DFT results

Formula; Space group; Method; Remark; Result
HgBa4Si; No. 79; PBEsol; -; "conventional cell volume 483.8 Å³; number of atoms in the cell 12"
ordered GeCdS0.5Te1.5; No. 123; PBEsol; -; conventional cell volume (8 atoms) 198.7 Å³
In2SbBi; No. 115; SevenNet-l3i5 (machine-learned potential); -; "conventional cell volume 153.8 Å³; number of atoms in the cell 4"
hexagonal Pd2Ge; -; r²SCAN+SOC; -; "conventional cell volume 135.2 Å³; number of formula units Z 3"
Mn4NiCo3; No. 229; HISS; doubtful; "conventional cell volume 225.4 Å³; number of formula units Z 2"
Ag5Cd; No. 216; MACE-MPA-0 (machine-learned potential); -; conventional cell volume (Z = 4) 477.0 Å³
Bi2S5; No. 194; r²SCAN+rVV10; -; "conventional cell volume 342.2 Å³; number of atoms in the cell 14"
Ni2RuW2Si4; No. 156; OFR2; -; conventional cell volume (Z = 1) 131.8 Å³
cubic perovskite HfSrO3; -; PET-OMAD-S+D3(BJ) (machine-learned potential); -; conventional cell volume (5 atoms) 67.63 Å³
Au2CuCo2Hf3; No. 40; PET-OMat-S (machine-learned potential); -; conventional cell volume (Z = 4) 529.1 Å³
AuNiSn; P4/nmm; r2SCAN; -; "conventional cell volume (6 atoms) 103.7 Å³; volume per atom 17.29 Å³"
Al2In2N3As; No. 6; PBEsol; -; conventional cell volume (Z = 1) 122.7 Å³
LaTa2Ge2; I4/mmm; PBEsol; -; "conventional cell volume 202.0 Å³; number of formula units Z 2; volume per atom 20.20 Å³"
Be3MgTe4; No. 5; r²SCAN+rVV10; -; "conventional cell volume (32 atoms) 798.4 Å³; volume per atom 24.95 Å³"
Ti3Sn; Pm-3m; r2SCAN; -; "conventional cell volume (4 atoms) 71.83 Å³; volume per atom 17.96 Å³"
ordered Hf0.75Ti0.25N; No. 221; CHGNet 0.3.0 (machine-learned potential); -; "conventional cell volume (8 atoms) 89.76 Å³; volume per atom 11.22 Å³"
Al4Ga2ZnLa; No. 123; r²SCAN+SOC; -; "conventional cell volume 154.3 Å³; number of formula units Z 1; volume per atom 19.28 Å³"
FeBeSi; No. 107; SevenNet-0 (machine-learned potential); -; "conventional cell volume 59.18 Å³; number of atoms in the cell 6"
La2BaSe3; No. 164; PBEsol; -; "conventional cell volume 176.4 Å³; number of formula units Z 1; volume per atom 29.40 Å³"
La5Sb3Br; No. 193; r²SCAN+rVV10; -; conventional cell volume (18 atoms) 543.8 Å³
WZr6EuO16; No. 119; r2SCAN; -; "conventional cell volume 548.6 Å³; number of atoms in the cell 48"
In2SiO5; No. 58; HSE06; -; conventional cell volume (32 atoms) 457.9 Å³
ZrNbF6; Fm-3m; WC; -; conventional cell volume (Z = 4) 567.0 Å³
stannite-type SnCdCu2Se4; -; RPBE; -; "conventional cell volume 422.7 Å³; number of formula units Z 2"